{"formula": "CuAuAl₂O₄", "sg": "P6̄m2, No. 187", "xc": "r2SCAN meta-GGA", "position of the strongest infrared absorption band [cm⁻¹]": 497, "infrared intensity IIR of the strongest IR-active phonon [km/mol]": 3281, "total infrared intensity [km/mol]": 5570, "wavenumber of the highest-lying longitudinal polar phonon [cm⁻¹]": 851}
{"formula": "Rb3Sb2Br9", "sg": "P-3m1", "xc": "r2SCAN+rVV10 and r2SCAN", "position of the strongest infrared absorption band [cm⁻¹]": 135, "infrared intensity IIR of the strongest IR-active phonon [km/mol]": 874, "total infrared intensity [km/mol]": 2484, "wavenumber of the highest-lying longitudinal polar phonon [cm⁻¹]": 212}
{"formula": "BaSb", "sg": "P6̄2m, No. 189", "xc": "r2SCAN+rVV10 and r2SCAN", "position of the strongest infrared absorption band [cm⁻¹]": 116, "infrared intensity IIR of the strongest IR-active phonon [km/mol]": 86.0, "total infrared intensity [km/mol]": 219, "wavenumber of the highest-lying longitudinal polar phonon [cm⁻¹]": 139}
{"formula": "LaFeIrO₆", "sg": "P312, No. 149", "xc": "r2SCAN+U and HSE06", "position of the strongest infrared absorption band [cm⁻¹]": 439, "infrared intensity IIR of the strongest IR-active phonon [km/mol]": 4671, "total infrared intensity [km/mol]": 13457, "wavenumber of the highest-lying longitudinal polar phonon [cm⁻¹]": 724}
{"formula": "BaLaAlO₄", "sg": "P2₁2₁2₁, No. 19", "xc": "r2SCAN meta-GGA", "position of the strongest infrared absorption band [cm⁻¹]": 728, "infrared intensity IIR of the strongest IR-active phonon [km/mol]": 539, "total infrared intensity [km/mol]": 5415, "wavenumber of the highest-lying longitudinal polar phonon [cm⁻¹]": 808}
{"formula": "SrCa₈Sb₆", "sg": "R3̄, No. 148", "xc": "r2SCAN+rVV10 and r2SCAN", "position of the strongest infrared absorption band [cm⁻¹]": 189, "infrared intensity IIR of the strongest IR-active phonon [km/mol]": 1557, "total infrared intensity [km/mol]": 3834, "wavenumber of the highest-lying longitudinal polar phonon [cm⁻¹]": 222}
{"formula": "FeScF₆", "sg": "R3̄, No. 148", "xc": "r2SCAN+U and HSE06", "position of the strongest infrared absorption band [cm⁻¹]": 478, "infrared intensity IIR of the strongest IR-active phonon [km/mol]": 1687, "total infrared intensity [km/mol]": 3920, "wavenumber of the highest-lying longitudinal polar phonon [cm⁻¹]": 678}
{"formula": "calcite-type NaNO₃", "xc": "r2SCAN meta-GGA", "position of the strongest infrared absorption band [cm⁻¹]": 1377, "infrared intensity IIR of the strongest IR-active phonon [km/mol]": 1807, "total infrared intensity [km/mol]": 2075, "wavenumber of the highest-lying longitudinal polar phonon [cm⁻¹]": 1487}
{"formula": "antiferroelectric KCN", "xc": "r2SCAN meta-GGA", "position of the strongest infrared absorption band [cm⁻¹]": 165, "infrared intensity IIR of the strongest IR-active phonon [km/mol]": 78.8, "total infrared intensity [km/mol]": 268, "wavenumber of the highest-lying longitudinal polar phonon [cm⁻¹]": 2143}
{"formula": "beta-Gd₂Mo₃O₁₂", "sg": "P4̄2₁m, No. 113", "xc": "r2SCAN and HSE06", "position of the strongest infrared absorption band [cm⁻¹]": 848, "infrared intensity IIR of the strongest IR-active phonon [km/mol]": 4085, "total infrared intensity [km/mol]": 14672, "wavenumber of the highest-lying longitudinal polar phonon [cm⁻¹]": 1003}
{"formula": "Li2MnP2O7", "sg": "P21/c", "xc": "r2SCAN+U and HSE06", "position of the strongest infrared absorption band [cm⁻¹]": 1091, "infrared intensity IIR of the strongest IR-active phonon [km/mol]": 858, "total infrared intensity [km/mol]": 7686, "wavenumber of the highest-lying longitudinal polar phonon [cm⁻¹]": 1225}
{"formula": "CuUO₄", "sg": "P2₁/c, No. 14", "xc": "r2SCAN and HSE06", "position of the strongest infrared absorption band [cm⁻¹]": 420, "infrared intensity IIR of the strongest IR-active phonon [km/mol]": 1377, "total infrared intensity [km/mol]": 5820, "wavenumber of the highest-lying longitudinal polar phonon [cm⁻¹]": 852}
{"formula": "InGa₂As₃", "sg": "Cc, No. 9", "xc": "r2SCAN+rVV10 and r2SCAN", "position of the strongest infrared absorption band [cm⁻¹]": 255, "infrared intensity IIR of the strongest IR-active phonon [km/mol]": 211, "total infrared intensity [km/mol]": 1195, "wavenumber of the highest-lying longitudinal polar phonon [cm⁻¹]": 279}
{"formula": "Ba₅V₅O₁₄", "sg": "C2/m, No. 12", "xc": "PBEsol+U", "position of the strongest infrared absorption band [cm⁻¹]": 850, "infrared intensity IIR of the strongest IR-active phonon [km/mol]": 4839, "total infrared intensity [km/mol]": 21958, "wavenumber of the highest-lying longitudinal polar phonon [cm⁻¹]": 906}
{"formula": "Li₈NbO₆", "sg": "P1̄, No. 2", "xc": "r2SCAN and HSE06", "position of the strongest infrared absorption band [cm⁻¹]": 538, "infrared intensity IIR of the strongest IR-active phonon [km/mol]": 1860, "total infrared intensity [km/mol]": 9423, "wavenumber of the highest-lying longitudinal polar phonon [cm⁻¹]": 800}
{"formula": "scheelite-type BaWO₄", "sg": "I4₁/a, No. 88", "xc": "r2SCAN meta-GGA", "position of the strongest infrared absorption band [cm⁻¹]": 811, "infrared intensity IIR of the strongest IR-active phonon [km/mol]": 1921, "total infrared intensity [km/mol]": 3493, "wavenumber of the highest-lying longitudinal polar phonon [cm⁻¹]": 901}
{"formula": "GeSe", "sg": "R3m, No. 160", "xc": "r2SCAN meta-GGA", "position of the strongest infrared absorption band [cm⁻¹]": 126, "infrared intensity IIR of the strongest IR-active phonon [km/mol]": 800, "total infrared intensity [km/mol]": 929, "wavenumber of the highest-lying longitudinal polar phonon [cm⁻¹]": 211}
{"formula": "ordered inverse spinel Mg₂SnO₄", "sg": "P4₁22, No. 91", "xc": "r2SCAN meta-GGA", "position of the strongest infrared absorption band [cm⁻¹]": 436, "infrared intensity IIR of the strongest IR-active phonon [km/mol]": 565, "total infrared intensity [km/mol]": 4111, "wavenumber of the highest-lying longitudinal polar phonon [cm⁻¹]": 718}
{"formula": "CrSiS₃", "sg": "R3̄, No. 148", "xc": "r2SCAN+rVV10 and HSE06", "position of the strongest infrared absorption band [cm⁻¹]": 538, "infrared intensity IIR of the strongest IR-active phonon [km/mol]": 824, "total infrared intensity [km/mol]": 1384, "wavenumber of the highest-lying longitudinal polar phonon [cm⁻¹]": 565}
{"formula": "Cd4TeSe3", "sg": "R3m", "xc": "r2SCAN+rVV10 and r2SCAN", "position of the strongest infrared absorption band [cm⁻¹]": 162, "infrared intensity IIR of the strongest IR-active phonon [km/mol]": 553, "total infrared intensity [km/mol]": 1214, "wavenumber of the highest-lying longitudinal polar phonon [cm⁻¹]": 201}
{"formula": "ZnVMoO₄", "sg": "C2/c, No. 15", "xc": "r2SCAN+U and HSE06", "position of the strongest infrared absorption band [cm⁻¹]": 461, "infrared intensity IIR of the strongest IR-active phonon [km/mol]": 859, "total infrared intensity [km/mol]": 4819, "wavenumber of the highest-lying longitudinal polar phonon [cm⁻¹]": 677}
{"formula": "Ba2CaPd3O6", "sg": "Fmmm", "xc": "r2SCAN meta-GGA", "position of the strongest infrared absorption band [cm⁻¹]": 512, "infrared intensity IIR of the strongest IR-active phonon [km/mol]": 1351, "total infrared intensity [km/mol]": 5706, "wavenumber of the highest-lying longitudinal polar phonon [cm⁻¹]": 591}
{"formula": "GaCr₃TiSe₈", "sg": "R3m, No. 160", "xc": "r2SCAN and PBEsol+U", "position of the strongest infrared absorption band [cm⁻¹]": 253, "infrared intensity IIR of the strongest IR-active phonon [km/mol]": 1174, "total infrared intensity [km/mol]": 2420, "wavenumber of the highest-lying longitudinal polar phonon [cm⁻¹]": 326}
{"formula": "BaZn(CO₃)F₂", "sg": "P6₃/m, No. 176", "xc": "r2SCAN meta-GGA", "position of the strongest infrared absorption band [cm⁻¹]": 1457, "infrared intensity IIR of the strongest IR-active phonon [km/mol]": 2819, "total infrared intensity [km/mol]": 4171, "wavenumber of the highest-lying longitudinal polar phonon [cm⁻¹]": 1541}
{"formula": "δ-GeS2", "sg": "I41/acd", "xc": "r2SCAN+rVV10 and r2SCAN", "position of the strongest infrared absorption band [cm⁻¹]": 374, "infrared intensity IIR of the strongest IR-active phonon [km/mol]": 229, "total infrared intensity [km/mol]": 699, "wavenumber of the highest-lying longitudinal polar phonon [cm⁻¹]": 433}
{"formula": "LuCuB₅O₁₀", "sg": "Ibam, No. 72", "xc": "r2SCAN and HSE06", "position of the strongest infrared absorption band [cm⁻¹]": 1374, "infrared intensity IIR of the strongest IR-active phonon [km/mol]": 4136, "total infrared intensity [km/mol]": 16555, "wavenumber of the highest-lying longitudinal polar phonon [cm⁻¹]": 1554}
{"formula": "KCd(CO₃)F", "sg": "P6̄c2, No. 188", "xc": "r2SCAN meta-GGA", "position of the strongest infrared absorption band [cm⁻¹]": 1441, "infrared intensity IIR of the strongest IR-active phonon [km/mol]": 2561, "total infrared intensity [km/mol]": 3507, "wavenumber of the highest-lying longitudinal polar phonon [cm⁻¹]": 1526}
{"formula": "Ba2AuSb", "sg": "Fm-3m", "xc": "r2SCAN+rVV10 and r2SCAN", "position of the strongest infrared absorption band [cm⁻¹]": 103, "infrared intensity IIR of the strongest IR-active phonon [km/mol]": 793, "total infrared intensity [km/mol]": 815, "wavenumber of the highest-lying longitudinal polar phonon [cm⁻¹]": 130}
{"formula": "BaMn2O3", "sg": "Immm", "xc": "r2SCAN+U and HSE06", "position of the strongest infrared absorption band [cm⁻¹]": 224, "infrared intensity IIR of the strongest IR-active phonon [km/mol]": 914, "total infrared intensity [km/mol]": 3750, "wavenumber of the highest-lying longitudinal polar phonon [cm⁻¹]": 581}
{"formula": "Na₂MnGeO₄", "sg": "Pc, No. 7", "xc": "r2SCAN+U and HSE06", "position of the strongest infrared absorption band [cm⁻¹]": 704, "infrared intensity IIR of the strongest IR-active phonon [km/mol]": 532, "total infrared intensity [km/mol]": 3399, "wavenumber of the highest-lying longitudinal polar phonon [cm⁻¹]": 792}
{"formula": "orthorhombic LaTaO₄", "xc": "r2SCAN meta-GGA", "position of the strongest infrared absorption band [cm⁻¹]": 155, "infrared intensity IIR of the strongest IR-active phonon [km/mol]": 1823, "total infrared intensity [km/mol]": 8635, "wavenumber of the highest-lying longitudinal polar phonon [cm⁻¹]": 851}
{"formula": "K4ZnAs2", "sg": "R-3m", "xc": "r2SCAN+rVV10 and r2SCAN", "position of the strongest infrared absorption band [cm⁻¹]": 333, "infrared intensity IIR of the strongest IR-active phonon [km/mol]": 226, "total infrared intensity [km/mol]": 731, "wavenumber of the highest-lying longitudinal polar phonon [cm⁻¹]": 346}